Computed values

Within r²SCAN, LiAl2VN4 in I-42m, No. 121 is found to have a formation energy per atom of -1.3 eV per atom.